First-principles data

Within LDA, Ta2GaC MAX phase (space group P63/mmc) is found to have a cell volume V of 109.4 Å³ and a number of atoms in the cell of 8.
Pb₄SSe₂Te (space group R3m, #160) was studied in r²SCANh, where its conventional cell volume (hexagonal axes, 24 atoms) equals 716.8 Å³.
CuSScSe (space group Cm, #8) was studied in MACE-MPA-0 (machine-learned potential), where its cell volume V equals 474.0 Å³ and its number of atoms in the cell equals 24.
Cu₃F₁₂LiV₂ (space group Cmmm, #65) was studied in PBE+U, where its cell volume V equals 449.6 Å³ and its number of atoms in the cell equals 36.
BaS₅SnSr₃ (space group P1, #1) was studied in r²SCAN+rVV10, where its unit cell volume (10 atoms) equals 280.8 Å³ and its volume per atom equals 28.08 Å³.
α-quartz O₂Si was studied in LDA, where its unit cell volume equals 109.8 Å³ and its number of atoms in the cell equals 9.
Within PBEsol, MgCdZnO3 (space group Cm) is found to have a volume of the unit cell of 156.9 Å³, a number of formula units Z of 2 and a volume per atom of 13.08 Å³.
Within r2SCAN, Fe₃Mn₂PdPt₂ (space group Pmm2, #25) (remark: not the ground state; doubtful: it relaxed to a cell whose proportions differ from the given one's by over 8%) is found to have a unit cell volume (Z = 1) of 112.6 Å³.
Within MACE-MPA-0 (machine-learned potential), β-Ge₃N₄ (space group P6₃/m, #176) is found to have a volume of the conventional unit cell of 177.3 Å³, a number of atoms in the cell of 14 and a volume per atom of 12.66 Å³.
F₁₈Fe₅Li₃Ni (space group P321, #150) was studied in r²SCAN+U, where its cell volume V (Z = 1) equals 302.4 Å³.
MoNb₂Zn (space group P4/mmm, #123) was studied in r2SCAN, where its unit cell volume (Z = 1) equals 65.60 Å³.
Within PBEsol, B₄HfMo (space group Immm, #71) is found to have a unit cell volume (Z = 2) of 109.5 Å³.
Within r2SCAN, Cs3Ag(PO4)2 (space group C2/m) is found to have a unit cell volume of 554.1 Å³, a number of atoms in the cell of 28 and a volume per atom of 19.79 Å³.
Within PBEsol, catangasite (Ca₃Ga₃O₁₄Si₂Ta) is found to have a conventional cell volume (23 atoms) of 282.4 Å³.
ordered LuTe₀.₅S₀.₅ (space group R3m, #160) was studied in LDA, where its unit cell volume (hexagonal axes, 12 atoms) equals 259.9 Å³.
Ag₃Pd₂Sn (space group C2, #5) was studied in PET-MAD-S 1.6 (machine-learned potential), where its unit cell volume (Z = 2) equals 206.3 Å³.
PdPt5Ag2 (space group Immm) was studied in PBEsol, where its unit-cell volume (Z = 2) equals 243.8 Å³ and its volume per atom equals 15.24 Å³.
PtSi₂ (space group Pnnm, #58) was studied in HISS, where its conventional cell volume equals 93.49 Å³, its number of formula units Z equals 2 and its volume per atom equals 15.58 Å³.
Within r²SCAN+rVV10, AcBi₂Cs₃Te₆ (space group C2/m, #12) is found to have a conventional cell volume of 1013 Å³ and a number of formula units Z of 2.
Within PBE+U, AsCrMg₂O₆ (space group Cmcm, #63) is found to have a unit cell volume (40 atoms) of 542.0 Å³.
BaRu₂Sb₂ (space group I4/mmm, #139) was studied in HSE06, where its unit-cell volume (10 atoms) equals 238.8 Å³.
Cl₅KV (space group Imm2, #44) was studied in r²SCAN+U+rVV10, where its cell volume V (Z = 2) equals 448.0 Å³.
Within rev-vdW-DF2, Pb₃SeTe₃Zn (space group Amm2, #38) is found to have a cell volume V of 539.6 Å³ and a number of formula units Z of 2.
Within r2SCAN, Cs₃NaSe₂ (space group Cmcm, #63) is found to have a unit cell volume of 1090 Å³ and a number of formula units Z of 4.
Within PBE, In₃Pd₂ (space group P3̄m1, #164) is found to have a unit cell volume (5 atoms) of 103.9 Å³.
Ag₃AlCa₄ (space group Pmm2, #25) was studied in r2SCAN, where its unit-cell volume equals 216.6 Å³ and its number of formula units Z equals 1.
PtHg8 (space group I4/mmm) was studied in r2SCAN, where its unit-cell volume equals 404.1 Å³ and its number of atoms in the cell equals 18.
NaNdO₂ (space group I4₁/amd, #141) was studied in r2SCAN, where its unit-cell volume (16 atoms) equals 247.0 Å³.
AlBiInP (space group P222₁, #17) was studied in r2SCAN, where its volume of the conventional unit cell equals 227.7 Å³ and its number of atoms in the cell equals 8.
Within PBEsol, AuBi₃CoCu (space group P3̄m1, #164) is found to have a volume of the unit cell of 255.4 Å³ and a number of formula units Z of 2.
HfO₈Si₂Zr (space group I4̄, #82) was studied in PBEsol, where its unit cell volume (24 atoms) equals 233.3 Å³ and its volume per atom equals 9.719 Å³.
Within HSE06, Al₄O₁₂Ti₂Zr (space group R3̄, #148) is found to have a cell volume V (hexagonal axes, Z = 3) of 553.3 Å³.